First-principles data

Zn<sub>2</sub>Sn (Imm2, No. 44)
functional: r2SCAN meta-GGA
λ at the reflectance dip: 580 nm
reflectivity at the dip: 74 %

inverse perovskite Nd<sub>3</sub>SnN
functional: r²SCAN+rVV10
λ at the reflectance dip: 500 nm
reflectivity at the dip: 41 %

Cs<sub>3</sub>AgPo (P6<sub>3</sub>/m, No. 176)
functional: r²SCAN+rVV10
λ at the reflectance dip: 620 nm
reflectivity at the dip: 14 %

LaY<sub>2</sub>PdPt<sub>2</sub>Sn<sub>3</sub> (Amm2, No. 38)
functional: r2SCAN meta-GGA
λ at the reflectance dip: 500 nm
reflectivity at the dip: 44 %

LaZrTaIr<sub>2</sub> (I-4m2, No. 119)
functional: r2SCAN meta-GGA
λ at the reflectance dip: 420 nm
reflectivity at the dip: 40 %

LaPtSb (P6<sub>3</sub>mc, No. 186)
functional: r²SCAN+rVV10
λ at the reflectance dip: 490 nm
reflectivity at the dip: 38 %

ordered BaPd<sub>2</sub>Sb<sub>1.5</sub>P<sub>0.5</sub> (P-4m2, No. 115)
functional: r2SCAN meta-GGA
λ at the reflectance dip: 470 nm
reflectivity at the dip: 22 %

YMoGe (Pnma, No. 62)
functional: r2SCAN meta-GGA
λ at the reflectance dip: 420 nm
reflectivity at the dip: 44 %

Sr2RhPd3Sb4 (P-4m2)
functional: r2SCAN meta-GGA
λ at the reflectance dip: 460 nm
reflectivity at the dip: 31 %

ikunolite (Bi<sub>4</sub>S<sub>3</sub>)
functional: r²SCAN+rVV10
λ at the reflectance dip: 650 nm
reflectivity at the dip: 39 %

GeP<sub>4</sub> (P2<sub>1</sub>/c, No. 14)
functional: r2SCAN meta-GGA
λ at the reflectance dip: 450 nm
reflectivity at the dip: 46 %

Zr<sub>2</sub>SnN (P6<sub>3</sub>/mmc, No. 194)
functional: r2SCAN meta-GGA
λ at the reflectance dip: 650 nm
reflectivity at the dip: 50 %

Rh<sub>2</sub>AuSn<sub>2</sub> (P4/mbm, No. 127)
functional: r2SCAN meta-GGA
λ at the reflectance dip: 670 nm
reflectivity at the dip: 43 %

Sr2AmVO6 (Fm-3m)
functional: r2SCAN meta-GGA
λ at the reflectance dip: 600 nm
reflectivity at the dip: 7 %

Cu<sub>2</sub>P (Fm-3m, No. 225)
functional: r2SCAN meta-GGA
λ at the reflectance dip: 530 nm
reflectivity at the dip: 2 %

Y<sub>4</sub>PtTe<sub>2</sub>S (P2/m, No. 10)
functional: r²SCAN+rVV10
λ at the reflectance dip: 600 nm
reflectivity at the dip: 24 %